DFT results

HSE06+D3 gives ordered Al₀.₅Ga₀.₅Te (Cm) a cell volume V (24 atoms) of 748.9 Å³.